Simulation summary

Na$_{3}$Fe$_{6}$O$_{10}$ (sodium iron oxide) in P1; r2SCAN+U; largest atomic moment: 4.00 μB; magnetisation: 1.19 T; lead of parallel spins over the best other order: -24 meV per magnetic atom